| crystal | space group | theory | hole effective mass in the ab plane [m_0] | c-axis hole effective mass [m_0] |
|---|---|---|---|---|
| AuAgK₂H₆ | I4/mmm, no. 139 | r2SCAN | 0.24 | 0.69 |
| CrTi₃P₆O₂₄ | R3, no. 146 | r2SCAN | 12 | 5.4 |